First-principles data

Crystal & Space group & Theory & Result \\
\hline
Ag5AuZn6 & Cmmm & DFT (r2SCAN) & unscreened Drude ħω_p 8.70 eV; lowest of the three principal unscreened plasma energies 8.53 eV; plasmonic figure of merit −ε′/ε″ at 633 nm 2.3; opaque-surface solar absorptance α_sol 17 %; daylight transmittance of a 10 nm film 41 %; spectral width of the indefinite-permittivity range 0.00 eV \\
HfPd9In2 & P4/mmm & DFT (r2SCAN) & unscreened Drude ħω_p 3.81 eV; lowest of the three principal unscreened plasma energies 2.83 eV; opaque-surface solar absorptance α_sol 41 %; daylight transmittance of a 10 nm film 13 %; spectral width of the indefinite-permittivity range 0.00 eV; average imaginary part of the interband relative permittivity (800–2500 nm) 34 \\
CaRh6Bi4 & P-6m2 & DFT (r2SCAN) & unscreened Drude ħω_p 2.85 eV; lowest of the three principal unscreened plasma energies 2.73 eV; energy of the lowest-lying plasmon 15.89 eV; opaque-surface solar absorptance α_sol 46 %; daylight transmittance of a 10 nm film 22 %; spectral width of the indefinite-permittivity range 0.00 eV \\
Zr4AuSnC2 & P-6m2 & DFT (r2SCAN) & unscreened Drude ħω_p 3.67 eV; lowest of the three principal unscreened plasma energies 2.42 eV; energy of the lowest-lying plasmon 15.74 eV; opaque-surface solar absorptance α_sol 46 %; daylight transmittance of a 10 nm film 25 %; spectral width of the indefinite-permittivity range 0.00 eV \\